Computed values

| formula | functional | work of separation [J/m²] | shortest distance across [Å] | interface dipole [eV] |
|---|---|---|---|---|
| cubic InP (100) with a tetragonal BiOF (001) overlayer | r2SCAN+rVV10 | 0.469 | 2.35 | -0.746 |